Computed values

When Ag₂Cu₃Cl₈ (P-1, triclinic) is calculated with HSE06 hybrid DFT, the calculated least direct gap is 1.76 eV.
When BaPd2Si (Pnma) is calculated with r2SCAN meta-GGA, the reflectance (450 nm) is 38 %, the reflectance (550 nm) is 45 %, the reflectance (633 nm) is 52 % and the reflectance (650 nm) is 53 %.
When La₂Y₂Ge₂N (I4/mmm, tetragonal) is calculated with r2SCAN meta-GGA, the quadrupole coupling size (N) is 1.58 MHz and the highest NQR line (N) is 1.18 MHz.
When CdTe (cell and ions relaxed in r2SCAN+rVV10) is calculated with HSE06, changed by as much as spin-orbit coupling changes the semilocal one, the calculated band gap is 1.31 eV. In the lab, CdTe (F-43m) shows a band gap of 1.44 eV (cubic, direct).
We ran r2SCAN meta-GGA on CsCaCuH₄ (P2₁/m, monoclinic) and found that its energy above hull is 0.0 meV/atom, its cohesive energy is 2.71 eV/atom and its density is 3.49 g/cm³.
When Na2Er2B2TeO10 (P21/c) is calculated with r2SCAN meta-GGA, the bulk over shear modulus is 2.23, the longitudinal sound speed is 5.63 km/s, the transverse sound speed is 2.98 km/s, the mean sound speed is 3.34 km/s, the Debye temperature is 436 K and the minimum lattice thermal conductivity is 1.2 W/(m K).
When α-PbBiVO₅ is calculated with r2SCAN meta-GGA, the elastic constant (C11) is 32.4 GPa, the elastic constant (C12) is 19.5 GPa, the elastic constant (C13) is 17.0 GPa, the elastic constant (C22) is 89.3 GPa, the elastic constant (C23) is 10.5 GPa and the elastic constant (C33) is 90.7 GPa.
We ran r2SCAN meta-GGA on K₃Co₂Br₈ (R-3m, rhombohedral) and found that its mean spins with what they induce (Co) is 3.52 μB.
When ReO₃ in contact with diamond(100) is calculated with r²SCAN with HSE06 band edges (remark: this method failed its lab check), the electron barrier is 3.73 eV and the hole barrier is 1.57 eV.
We ran r²SCAN + SOC on Co2NiGe2 (Pmma) and found that its orbital moments (spins along b, Ni) is 0.003 μB and its orbital moments (spins along a, Ni) is 0.000 μB.
When the (100) surface of Hf8Si (I4/mmm) (13.9 Å film) is calculated with DFT (PBEsol), the calculated band gap is 0.00 eV.
We ran HSE06 + SOC on Hf₂ZrN₄ (Cmcm, orthorhombic) and found that its undoped Seebeck coefficient (600 K) is -183 μV/K and its undoped Seebeck coefficient (900 K) is -123 μV/K.